{"compound": "Cu4MnSi2S7", "space_group": "C2", "method": "r2SCAN meta-GGA", "conventional cell volume (28 atoms) [Å³]": 502.0}
{"compound": "C14 ZrMn2", "space_group": "P63/mmc", "method": "SevenNet-l3i5 (machine-learned potential)", "cell volume V [Å³]": 172.3, "number of formula units Z": 4}
{"compound": "Ag2CrTa6O18", "space_group": "C2/m", "method": "PBE+U", "volume of the unit cell (Z = 2) [Å³]": 828.4}
{"compound": "In5P2AsSb2", "space_group": "I-4m2", "method": "DFT-LDA", "unit cell volume [Å³]": 574.1, "number of formula units Z": 2, "volume per atom [Å³]": 28.71}
{"compound": "ErSi2", "space_group": "P6/mmm", "method": "SCAN", "unit cell volume (3 atoms) [Å³]": 54.57}
{"compound": "Ta2PtAl", "space_group": "Immm", "method": "r2SCAN meta-GGA", "cell volume (Z = 2) [Å³]": 129.4}
{"compound": "UHg2", "space_group": "P6/mmm", "method": "MACE-MPA-0 (machine-learned potential)", "volume of the unit cell [Å³]": 69.38, "number of atoms in the cell": 3}
{"compound": "Sr3Al2Sn4", "space_group": "C2/m", "method": "PET-OMat-S (machine-learned potential)", "cell volume V (Z = 2) [Å³]": 542.0, "volume per atom [Å³]": 30.11}
{"compound": "Os3IrAlSi3", "space_group": "R-3m", "method": "r2SCAN meta-GGA", "unit cell volume (hexagonal axes) [Å³]": 307.9, "number of atoms in the cell": 24, "volume per atom [Å³]": 12.83}
{"compound": "fcc Ca", "method": "DFT (PBEsol)", "cell volume V (4 atoms) [Å³]": 162.3, "volume per atom [Å³]": 40.56}
{"compound": "Pt6As", "space_group": "P4/mmm", "method": "r2SCAN meta-GGA", "conventional cell volume (Z = 1) [Å³]": 111.9, "volume per atom [Å³]": 15.99}
{"compound": "MgCd3Zn3O7", "space_group": "Cm", "method": "DFT (PBE)", "unit cell volume (28 atoms) [Å³]": 395.8}
{"compound": "fluorite-type LaH2", "space_group": "Fm-3m", "method": "TPSS", "unit cell volume (12 atoms) [Å³]": 178.5, "volume per atom [Å³]": 14.87}
{"compound": "Zn4SeS3", "space_group": "P-43m", "method": "DFT-LDA", "unit cell volume [Å³]": 155.1, "number of formula units Z": 1}
{"compound": "ordered Cd2Ta0.5Nb1.5O7", "space_group": "R-3m", "method": "r2SCAN meta-GGA", "cell volume V (hexagonal axes, 66 atoms) [Å³]": 840.8}
{"compound": "CuAgHgSnSe2Te2", "space_group": "C2", "method": "SOGGA", "volume of the unit cell (16 atoms) [Å³]": 447.7, "volume per atom [Å³]": 27.98}
{"compound": "Mg2Nb2O7", "space_group": "C2/m", "method": "HSE06 hybrid DFT", "unit cell volume (Z = 2) [Å³]": 295.7, "volume per atom [Å³]": 13.44}
{"compound": "YZnIn6", "space_group": "P4/mmm", "method": "r2SCAN meta-GGA", "unit-cell volume (Z = 1) [Å³]": 193.0}
{"compound": "HfTi2NbO8", "space_group": "C222", "method": "DFT (PBE)", "volume of the conventional unit cell (24 atoms) [Å³]": 306.8, "volume per atom [Å³]": 12.78}
{"compound": "Au2GaAlO4", "space_group": "P-3m1", "method": "SevenNet-l3i5 (machine-learned potential)", "cell volume V [Å³]": 96.29, "number of formula units Z": 1, "volume per atom [Å³]": 12.04}
{"compound": "KTa2RuTe3", "space_group": "P21/m", "method": "vdW-DF3-opt2", "volume of the conventional unit cell [Å³]": 369.3, "number of formula units Z": 2}
{"compound": "TiZn2Sn", "space_group": "P4/mmm", "method": "r2SCAN meta-GGA", "conventional cell volume [Å³]": 66.20, "number of atoms in the cell": 4, "volume per atom [Å³]": 16.55}
{"compound": "CsRbPtCl6", "space_group": "F-43m", "method": "DFT (PBE)", "cell volume V (Z = 4) [Å³]": 1126, "volume per atom [Å³]": 31.27}
{"compound": "Ba4SrPt", "space_group": "Cmcm", "method": "r2SCAN meta-GGA", "unit cell volume (Z = 4) [Å³]": 1316}
{"compound": "Ra2MgPoO6", "space_group": "Fm-3m", "method": "r2SCAN meta-GGA", "cell volume (40 atoms) [Å³]": 597.6}
{"compound": "Sc6Ga3O2", "space_group": "I4/mmm", "method": "r²SCAN+rVV10", "unit cell volume (Z = 2) [Å³]": 394.2}
{"compound": "TaRh", "space_group": "Pmma", "method": "r2SCAN meta-GGA", "conventional cell volume [Å³]": 62.88, "number of formula units Z": 2}
{"compound": "MgCdHgTe3", "space_group": "P-4m2", "method": "DFT-LDA", "unit cell volume (12 atoms) [Å³]": 396.8, "volume per atom [Å³]": 33.06}
{"compound": "MgFeTiO4", "space_group": "P4_1", "method": "r²SCAN+U", "unit cell volume (28 atoms) [Å³]": 309.1}
{"compound": "SnPtS4", "space_group": "P-3m1", "method": "rev-vdW-DF2", "unit-cell volume [Å³]": 125.1, "number of formula units Z": 1}
{"compound": "Cd4Mg2STe5", "space_group": "P3m1", "method": "PET-OMAD-S (machine-learned potential)", "cell volume (12 atoms) [Å³]": 385.3}
{"compound": "AlB2P2As", "space_group": "Imm2", "method": "DFT (PBEsol)", "cell volume (Z = 2) [Å³]": 178.7}